Nb2O4Sr (space group Pbcm)
functional: an optimally tuned hybrid with spin-orbit coupling
theoretical band gap: 1.81 eV

MgCl2·6H2O (space group C2/m)
functional: r2SCAN+rVV10
theoretical band gap: 5.54 eV

CaMg4Se5 (space group I4/m)
functional: HSE06 with spin-orbit coupling
theoretical band gap: 2.83 eV

BiF3IK (space group C2/m)
functional: DFT-HSE06
theoretical band gap: 3.92 eV

B8Cr3Re (space group Pm)
functional: DFT-r2SCAN
theoretical band gap: 0.00 eV

I4MnSr (space group C2/m)
functional: r2SCAN+U+rVV10
theoretical band gap: 3.34 eV

Sr15Cu8MgIr8O48 (space group P1)
functional: DFT-r2SCAN
theoretical band gap: 0.49 eV

CdMgS4Zn2 (space group I-42m)
functional: G0W0 with spin-orbit coupling
theoretical band gap: 3.71 eV

SmTaON2 (space group Pnma)
functional: r2SCAN+rVV10
remark: 4f levels left out
theoretical band gap: 1.20 eV

(11-20) CScSnZr surface (space group P6_3mc), film thickness 6.7 Å
functional: GAM
theoretical band gap: 0.00 eV

InN8ScY6 (space group P2/m)
functional: DFT-r2SCAN
theoretical band gap: 0.91 eV

2H-niobium diselenide
functional: DFT-HSE06
theoretical band gap: 0.00 eV
experiment: band gap = 0 eV (2H, a metal, no gap)

1T-tin disulfide, +1.6% strain along [11-20], no Poisson relaxation
functional: DFT (LDA)
theoretical band gap: 1.10 eV
experiment: unstrained SnS2 (P-3m1): band gap = 2.31 eV

erbium stannate pyrochlore
functional: DFT-HSE06
remark: 4f levels left out
theoretical band gap: 4.51 eV

Cs2HPZn (space group P2_1/m)
functional: DFT-HSE06
theoretical band gap: 2.29 eV

Sr3Ga3N5 (space group P-1)
functional: DFT-HSE06
theoretical band gap: 2.62 eV

F6GeK2Mn (space group R-3)
functional: mBJ
theoretical band gap: 4.14 eV

Ca2CuP (space group Amm2)
functional: DFT-HSE06
theoretical band gap: 0.00 eV

Cu2NiSn (space group P4/nmm), lattice fixed to that of Ag2NiSn
functional: DFT-r2SCAN
theoretical band gap: 0.00 eV

Ca2LaCu2GaO7 (space group P1)
functional: DFT-HSE06
theoretical band gap: 2.38 eV

C10H10N4 (space group P2_12_12)
functional: DFT-HSE06
theoretical band gap: 3.86 eV

InK2LiMo3O12 (space group P2_1)
functional: DFT-HSE06
theoretical band gap: 5.30 eV

C2CaO6Zn (space group R-3)
functional: GW (G0W0 from r2SCAN)
theoretical band gap: 7.53 eV

Pt13As2S24 (space group C2/m)
functional: DFT-HSE06
theoretical band gap: 1.11 eV